crystal; space group; method; remark; result
thallium hexafluorophosphate; Pa-3, cubic; r²SCAN; -; total magnetic moment 0.00 μB per formula unit
Ca3Ti2Si4O14; C2/c; r2SCAN+U; -; net magnetic moment 2.00 μB/formula unit
Pd8CoCuIn6; I4/mmm; GGA-PBEsol; another spin order may be lower; magnetic moment 1.74 μB/formula unit
V3Sb2; R-3m, rhombohedral; GGA-PBEsol; -; net magnetic moment 0.00 μB/formula unit
Y6Pd16Al7; Fm-3m, cubic; r²SCAN; -; total spin moment 0.00 μB/formula unit
Pd6BH3; P31m, trigonal; r²SCAN; -; magnetic moment per formula unit 0.00 μB
Fe3Co2Pt; Cmmm, orthorhombic; GGA-PBEsol; another spin order may be lower; total magnetic moment 11.09 μB/formula unit
nickel chromate; Pnma, orthorhombic; PBEsol+U; another spin order may be lower; magnetic moment 2.00 μB/formula unit
CaBiO2I; I4mm; r2SCAN+rVV10; -; magnetic moment 0.00 μB per formula unit
CrV2O5; Cc, monoclinic; r2SCAN+U; -; magnetic moment per formula unit 6.0 μB
pyrite-type cadmium peroxide; -; r2SCAN+rVV10; -; magnetic moment 0.00 μB/formula unit
Sr2IrInO6; C2/m, monoclinic; vdW-DF-C09; other calculations of this phase find no net moment; total spin moment per formula unit 1.95 μB
BaEu3O4; Pm-3m; GGA-PBEsol; another spin order may be lower; net moment per formula unit 20.89 μB
Nb4Co4GaGe3; P-43m; r²SCAN; -; net magnetic moment 0.00 μB/formula unit
Rb3CrTeF5; C2/m, monoclinic; r2SCAN+U; -; magnetic moment 0.00 μB/formula unit
Hf2N2ICl; P21/m; r2SCAN+D4; -; total spin moment 0.00 μB/formula unit
silver chromium disulfide; R3m, rhombohedral; HSE03; other calculations of this phase find no net moment; net magnetic moment 3.0 μB/formula unit
Cr2VBO6; P-1, triclinic; r²SCAN; -; magnetic moment 0.00 μB/formula unit
monoclinic iron(III) sulfate; -; r2SCAN+U; -; total magnetic moment per formula unit 0.00 μB
FePd3Cu; Cmcm, orthorhombic; LDA+SOC; -; total magnetic moment 3.91 μB/formula unit
TiV3; Immm, orthorhombic; r²SCAN; -; total spin moment per formula unit 0.00 μB
sodium tantalate; Cmcm, orthorhombic; r2SCAN+rVV10; -; magnetic moment 0.00 μB per formula unit
VAu2; Cmcm, orthorhombic; HSEsol; in its own antiferromagnetic order; magnetic moment per formula unit 0.00 μB
GdGa3O6; C2/m, monoclinic; GGA-PBEsol; another spin order may be lower; magnetic moment 7.0 μB per formula unit
Na3Au5Si2; P-3m1, trigonal; r²SCAN; -; magnetic moment 0.00 μB per formula unit
HfZrN2; R-3m, rhombohedral; r²SCAN; -; total spin moment 0.00 μB per formula unit
Th3P4-type La3Se4; -; GGA-PBEsol; -; net magnetic moment 0.00 μB per formula unit
YbOs2P2; I4/mmm; r²SCAN; -; total magnetic moment 0.00 μB per formula unit
MoCo3; I4/mmm, tetragonal; GGA-PBEsol; another spin order may be lower; net moment per formula unit 1.60 μB
Rh2CdTe; P4/nmm, tetragonal; r²SCAN; -; total spin moment 0.00 μB per formula unit
chromium aluminum carbide MAX phase; -; r2SCAN+rVV10; -; total magnetic moment per formula unit 0.00 μB
silver(III) oxide; Fdd2, orthorhombic; r2SCAN+rVV10; -; total spin moment 0.00 μB/formula unit